DFT results

crystal  space group  system  functional  remark  result
Ge-I  -  gallium substitutional neighboring a sulfur substitutional  DFT (r2SCAN)  -  minimum energy found with respect to the nearest pair for charge +1 and defect–defect distance 4.01 Å 0.54 eV; minimum energy found with respect to the nearest pair for charge +1 and defect–defect distance 4.71 Å 0.64 eV; minimum energy found with respect to the nearest pair for charge +1 and defect–defect distance 5.68 Å 0.68 eV
In4AlPAs4  Imm2  -  DFT-PBEsol  -  min. optical phonon freq. at Γ (imag. as negative) 43.16 1/cm
CrGeON  P4/mmm, no. 123  -  DFT (r2SCAN)  -  formation energy from the elements -0.46 eV per atom
Pt-Ir-Al compound Pt$_{3}$Ir$_{2}$Al  Cmmm, no. 65  -  DFT (r2SCAN)  -  bulk modulus B 276 GPa
calcium palladium oxide Ca$_{6}$PdO$_{8}$  Fm$\bar{3}$m, no. 225  -  DFT (r2SCAN)  -  mean Ca on-site force constant 151 N/m; mean Pd on-site force constant 478 N/m; mean O on-site force constant 149 N/m
plutonium tungsten oxide PuWO$_{6}$  R$\bar{3}$, no. 148  -  DFT (r2SCAN)  -  in-plane (ab) electron effective mass 1.9 mₑ; electron mass parallel to the c-axis 3.3 mₑ
Fe-Al compound FeAl  Imma, no. 74  -  DFT (r2SCAN)  -  EFG tensor eigenvalue V$_{zz}$ for Fe 3.03 ×10²¹ V/m²; EFG asymmetry (Fe) 0.75; EFG tensor eigenvalue V$_{zz}$ for Al -1.26 ×10²¹ V/m²; EFG asymmetry (Al) 0.49; abs(C$_{Q}$) for Al 4.47 MHz; highest-frequency Al NQR line 1.28 MHz
cubic ZrCoBi(110) on cubic K$_{2}$O(110)  -  -  r2SCAN+rVV10  -  ideal work of separation (W$_{sep}$) 2.14 J m-2; shortest nearest-neighbor distance across the interface 2.00 angstrom; interface dipole 4.07 eV
Mg-Hf-Sn compound MgHfSn$_{2}$  R$\bar{3}$m, no. 166  (10$\bar{1}$0) face, film 4.8 angstroms in thickness  hybrid DFT (HSE06)  doubtful: it includes the strain energy of another functional's geometry  γ$_{surf}$ 0.81 J m-2
N$_{2}$H$_{10}$In$_{2}$B$_{2}$P$_{4}$O$_{18}$  P$\bar{1}$, no. 2  -  DFT (r2SCAN)  -  electron m* at 22° relative to [1$\bar{1}$1] 0.52 mₑ; electron m* at 24° relative to [10$\bar{1}$] 0.63 mₑ; electron m* at 18° relative to [011] 0.76 mₑ
Co-Ga-Al compound Co$_{6}$GaAl$_{5}$  Cmmm, no. 65  -  DFT (r2SCAN)  -  mean atomic volume 11.4 Å³/atom
La-Co-Al compound LaCoAl$_{6}$  P4/mmm, no. 123  lattice parameters set to LaCoGa$_{6}$ values  PET-OMat-S (machine-learned potential)  -  C$_{44}$ 57.46 GPa; ν$_{VRH}$ 0.240; polycrystalline longitudinal sound velocity 6.256 km s⁻¹; v$_{t}$ (polycrystal) 3.660 km s⁻¹; θ$_{D}$ from the mean sound velocity 456.1 K
Y4Sb3  I-43d  (211) surface, ending in Y over Sb  r2SCAN+rVV10  -  workfunction 2.61 eV
PrCeLi$_{2}$O$_{2}$Te$_{2}$  P4mm, no. 99  -  hybrid DFT (HSE06)  4f levels left out  calculated E$_{g}$^dir 2.75 eV
Fe-Pd-Cu compound Fe$_{2}$Pd$_{7}$Cu$_{2}$  C2/m, no. 12  -  r2SCAN+SOC  -  orbital moment μ$_{L}$ of Cu for b-axis magnetisation 0.004 μ_B
Mg6Ga5N  R-3c  -  DFT (r2SCAN)  -  g(E$_{F}$) 0.23 per eV per atom
Sc-Zn-Hg-Al compound Sc$_{6}$Zn$_{2}$HgAl$_{3}$  Cmmm, no. 65  -  SOGGA  -  mean atomic volume 18.9 Å³/atom
I41/amd YPO4(100) on F-43m HfPdSn(110)  -  -  r2SCAN+rVV10  -  ideal work of separation (W$_{sep}$) 1.83 J m-2; shortest nearest-neighbor distance across the interface 2.06 angstrom; interface dipole -0.53 eV
AlAs0.8125P0.1875/GaAs0.875P0.125 on GaAs(001)  -  -  HSE06+SOC  -  conduction band offset ΔE$_{c}$ (positive if lower in AlAs$_{0.8125}$P$_{0.1875}$) 0.064 eV; valence band offset ΔE$_{v}$ (positive if lower in GaAs$_{0.875}$P$_{0.125}$) -0.622 eV; calculated band gap of AlAs$_{0.8125}$P$_{0.1875}$ 1.959 eV; calculated band gap of GaAs$_{0.875}$P$_{0.125}$ 1.401 eV
Ga2Al2AsP2Sb  Cmm2  -  DFT (r2SCAN)  -  mean atomic volume 23.0 Å³/atom
OsThMnLaO$_{7}$  Imm2, no. 44  -  r2SCAN+U  -  maximum local moment m$_{max}$ 4.22 μ_B; saturation magnetisation μ_0M_s 0.00 T; energetic preference for ferromagnetism over the lowest-lying alternative ordering -129 meV per magnetic atom
La-Ti-Pd compound LaTi$_{2}$Pd$_{2}$  C2/m, no. 12  double counting: fixed, bands: pbesol, kelvin: 600  PBEsol+DMFT at 600 K with a fixed double counting, paramagnetic  -  gap in the paramagnetic DMFT spectral function 0.0 eV; DMFT mass enhancement 1.38; DMFT Sommerfeld coefficient C$_{el}$/T per formula unit 25.7 mJ/(mol K²); DMFT persistent local moment 0.53 μ_B; DMFT instantaneous local magnetic moment 1.722 μ_B
rubidium silver thorium oxide Rb$_{2}$Ag$_{2}$ThO$_{4}$  C2/m, no. 12  lattice parameters set to Rb$_{2}$Na$_{2}$ThO$_{4}$ values  DFT (r2SCAN)  -  total (electronic + ionic) dielectric constant 11.8
La-Y-Ga-Zn compound LaYGa$_{2}$Zn$_{2}$  P$\bar{3}$m1, no. 164  -  PET-OMat-S (machine-learned potential)  -  min. optical phonon freq. at Γ (imag. as negative) -74.72 1/cm